Simulation summary

formula & space group & case & theory & remark & result \\
\hline
Tl4O3 & P21/m & electrons & HSE06 with spin–orbit coupling & - & peak thermoelectric power factor per relaxation time at 300 K 4.7 ×10¹⁰ W/(m K² s); peak thermoelectric power factor per relaxation time at 600 K 16 ×10¹⁰ W/(m K² s); peak thermoelectric power factor per relaxation time at 900 K 30 ×10¹⁰ W/(m K² s) \\
Na$_{2}$CuAs & Cmcm & conduction electrons & HSE06 with spin–orbit coupling & - & maximum power factor divided by relaxation time at 300 K with a Seebeck coefficient magnitude of at least 100 μV/K 9.3 ×10¹⁰ W/(m K² s) \\
Zr2Pd2AlSb & I-42d & holes & HSE06 with spin–orbit coupling & - & peak thermoelectric power factor per relaxation time at 300 K 23 ×10¹⁰ W/(m K² s); peak thermoelectric power factor per relaxation time at 600 K 43 ×10¹⁰ W/(m K² s); peak thermoelectric power factor per relaxation time at 900 K 51 ×10¹⁰ W/(m K² s) \\
BiInSe$_{3}$ & Cmc2$_{1}$ & conduction electrons & HSE06 with spin–orbit coupling & - & maximum power factor divided by relaxation time at 300 K with a Seebeck coefficient magnitude of at least 100 μV/K 2.4 ×10¹⁰ W/(m K² s); maximum power factor divided by relaxation time at 600 K with a Seebeck coefficient magnitude of at least 100 μV/K 17 ×10¹⁰ W/(m K² s) \\
Ca4PdO6 & R-3c & holes & r2SCAN with spin–orbit coupling & - & peak thermoelectric power factor per relaxation time at 300 K 18 ×10¹⁰ W/(m K² s); peak thermoelectric power factor per relaxation time at 600 K 21 ×10¹⁰ W/(m K² s); peak thermoelectric power factor per relaxation time at 900 K 21 ×10¹⁰ W/(m K² s) \\
Ba$_{2}$ZnBiP & P2$_{1}$/m & conduction electrons & HSE06 with spin–orbit coupling & - & peak thermoelectric power factor per relaxation time at 300 K 17 ×10¹⁰ W/(m K² s); peak thermoelectric power factor per relaxation time at 600 K 37 ×10¹⁰ W/(m K² s); peak thermoelectric power factor per relaxation time at 900 K 52 ×10¹⁰ W/(m K² s) \\
SrPdTeO$_{6}$ & P312 & conduction electrons & HSE06 with spin–orbit coupling & - & peak thermoelectric power factor per relaxation time at 300 K 14 ×10¹⁰ W/(m K² s); peak thermoelectric power factor per relaxation time at 600 K 27 ×10¹⁰ W/(m K² s); peak thermoelectric power factor per relaxation time at 900 K 30 ×10¹⁰ W/(m K² s) \\
Li$_{5}$Pt$_{2}$H$_{9}$ & I4/mcm & holes in the valence band & r2SCAN with spin–orbit coupling & The undoped crystal's own electrons and holes change the coefficient by 10 μV/K or more up to 10¹⁹ per cm³ at 300 K, up to 10²⁰ at 600 K and up to 10²⁰ at 900 K, and the second set's often at heavier doping and lower temperature too. Those values, of which some even have their sign reversed, hang on the gap, and on giving electrons and holes the same relaxation time. r2SCAN usually makes a gap too narrow. HSE06 gives these bands a gap of 0.78 eV & peak thermoelectric power factor per relaxation time at 300 K 6.2 ×10¹⁰ W/(m K² s); peak thermoelectric power factor per relaxation time at 600 K 13 ×10¹⁰ W/(m K² s); peak thermoelectric power factor per relaxation time at 900 K 18 ×10¹⁰ W/(m K² s) \\
Sr$_{3}$MoO$_{6}$ & P2$_{1}$/c & conduction electrons & r2SCAN with spin–orbit coupling & - & peak thermoelectric power factor per relaxation time at 300 K 12 ×10¹⁰ W/(m K² s); peak thermoelectric power factor per relaxation time at 600 K 27 ×10¹⁰ W/(m K² s); peak thermoelectric power factor per relaxation time at 900 K 32 ×10¹⁰ W/(m K² s) \\
KLiPO$_{3}$F·H$_{2}$O & P2$_{1}$/c & holes in the valence band & HSE06 with spin–orbit coupling & The holes are so heavy that they may hop rather than move in bands, which the calculation assumes & peak thermoelectric power factor per relaxation time at 300 K 2.0 ×10¹⁰ W/(m K² s); peak thermoelectric power factor per relaxation time at 600 K 1.5 ×10¹⁰ W/(m K² s); peak thermoelectric power factor per relaxation time at 900 K 1.3 ×10¹⁰ W/(m K² s) \\
chalcopyrite LiInTe2 & I-42d & electrons & r2SCAN with spin–orbit coupling & - & maximum power factor divided by relaxation time at 300 K with a Seebeck coefficient magnitude of at least 100 μV/K 7.1 ×10¹⁰ W/(m K² s) \\
Pb$_{2}$O(OH)I & C2/m & conduction electrons & r2SCAN with spin–orbit coupling & - & peak thermoelectric power factor per relaxation time at 300 K 7.0 ×10¹⁰ W/(m K² s); peak thermoelectric power factor per relaxation time at 600 K 19 ×10¹⁰ W/(m K² s); peak thermoelectric power factor per relaxation time at 900 K 28 ×10¹⁰ W/(m K² s) \\
Ba4Zr3O10 & I4/mmm & electrons & HSE06 with spin–orbit coupling & - & maximum power factor divided by relaxation time at 300 K with a Seebeck coefficient magnitude of at least 100 μV/K 5.8 ×10¹⁰ W/(m K² s); maximum power factor divided by relaxation time at 600 K with a Seebeck coefficient magnitude of at least 100 μV/K 14 ×10¹⁰ W/(m K² s) \\
Bi$_{3}$InS$_{6}$ & Cmc2$_{1}$ & holes in the valence band & HSE06 with spin–orbit coupling & - & peak thermoelectric power factor per relaxation time at 300 K 25 ×10¹⁰ W/(m K² s); peak thermoelectric power factor per relaxation time at 600 K 35 ×10¹⁰ W/(m K² s); peak thermoelectric power factor per relaxation time at 900 K 41 ×10¹⁰ W/(m K² s) \\
BaCdPF & P4/nmm & holes in the valence band & r2SCAN with spin–orbit coupling & - & peak thermoelectric power factor per relaxation time at 300 K 18 ×10¹⁰ W/(m K² s); peak thermoelectric power factor per relaxation time at 600 K 36 ×10¹⁰ W/(m K² s); peak thermoelectric power factor per relaxation time at 900 K 50 ×10¹⁰ W/(m K² s) \\
IrAsP & P21/c & holes & r2SCAN with spin–orbit coupling & The undoped crystal's own electrons and holes change the coefficient by 10 μV/K or more up to 10¹⁸ per cm³ at 900 K, and the second set's often at heavier doping and lower temperature too. Those values hang on the gap, and on giving electrons and holes the same relaxation time. r2SCAN usually makes a gap too narrow. HSE06 gives these bands a gap of 1.30 eV & peak thermoelectric power factor per relaxation time at 300 K 15 ×10¹⁰ W/(m K² s); peak thermoelectric power factor per relaxation time at 600 K 44 ×10¹⁰ W/(m K² s); peak thermoelectric power factor per relaxation time at 900 K 71 ×10¹⁰ W/(m K² s) \\
BaHfN$_{2}$ & P4/nmm & conduction electrons & HSE06 with spin–orbit coupling & - & maximum power factor divided by relaxation time at 600 K with a Seebeck coefficient magnitude of at least 100 μV/K 15 ×10¹⁰ W/(m K² s); maximum power factor divided by relaxation time at 900 K with a Seebeck coefficient magnitude of at least 100 μV/K 30 ×10¹⁰ W/(m K² s) \\
MgInAlF6 & P312 & holes & r2SCAN with spin–orbit coupling & - & peak thermoelectric power factor per relaxation time at 300 K 10 ×10¹⁰ W/(m K² s); peak thermoelectric power factor per relaxation time at 600 K 24 ×10¹⁰ W/(m K² s); peak thermoelectric power factor per relaxation time at 900 K 29 ×10¹⁰ W/(m K² s) \\
CaMg$_{3}$Si$_{4}$O$_{12}$ & C2 & conduction electrons & r2SCAN with spin–orbit coupling & - & peak thermoelectric power factor per relaxation time at 300 K 2.8 ×10¹⁰ W/(m K² s); peak thermoelectric power factor per relaxation time at 600 K 7.8 ×10¹⁰ W/(m K² s); peak thermoelectric power factor per relaxation time at 900 K 14 ×10¹⁰ W/(m K² s) \\
AgMg$_{2}$AlS$_{4}$ & I$\bar{4}$2m & conduction electrons & r2SCAN with spin–orbit coupling & - & maximum power factor divided by relaxation time at 600 K with a Seebeck coefficient magnitude of at least 100 μV/K 5.8 ×10¹⁰ W/(m K² s); maximum power factor divided by relaxation time at 900 K with a Seebeck coefficient magnitude of at least 100 μV/K 11 ×10¹⁰ W/(m K² s) \\
3R-molybdenum ditelluride & - & conduction electrons & r2SCAN with spin–orbit coupling & The undoped crystal's own electrons and holes change the coefficient by 10 μV/K or more up to 10¹⁹ per cm³ at 900 K, and the second set's often at heavier doping and lower temperature too. Those values hang on the gap, and on giving electrons and holes the same relaxation time. r2SCAN usually makes a gap too narrow. HSE06 gives these bands a gap of 1.18 eV & peak thermoelectric power factor per relaxation time at 300 K 30 ×10¹⁰ W/(m K² s); peak thermoelectric power factor per relaxation time at 600 K 64 ×10¹⁰ W/(m K² s); peak thermoelectric power factor per relaxation time at 900 K 85 ×10¹⁰ W/(m K² s) \\
silver thiophosphate (Ag$_{3}$PS$_{4}$) & Pmn2$_{1}$ & holes in the valence band & HSE06 with spin–orbit coupling & - & peak thermoelectric power factor per relaxation time at 300 K 5.0 ×10¹⁰ W/(m K² s); peak thermoelectric power factor per relaxation time at 600 K 13 ×10¹⁰ W/(m K² s); peak thermoelectric power factor per relaxation time at 900 K 19 ×10¹⁰ W/(m K² s) \\
Ga2Se5 & I4/m & holes & r2SCAN with spin–orbit coupling & - & peak thermoelectric power factor per relaxation time at 300 K 39 ×10¹⁰ W/(m K² s); peak thermoelectric power factor per relaxation time at 600 K 60 ×10¹⁰ W/(m K² s); peak thermoelectric power factor per relaxation time at 900 K 68 ×10¹⁰ W/(m K² s) \\
La4N2S3 & C2/m & holes & HSE06 with spin–orbit coupling & - & peak thermoelectric power factor per relaxation time at 600 K 25 ×10¹⁰ W/(m K² s); peak thermoelectric power factor per relaxation time at 900 K 34 ×10¹⁰ W/(m K² s) \\